Calculated properties

rhombohedral MnTl3NaCl6 (R-3c); r²SCAN+U+rVV10; unit cell volume (hexagonal axes, 66 atoms) 1767 Å³
rhombohedral SbAl4PAs4 (R3m); GFN1-xTB (tight binding); cell volume (hexagonal axes) 684.5 Å³; number of atoms in the cell 30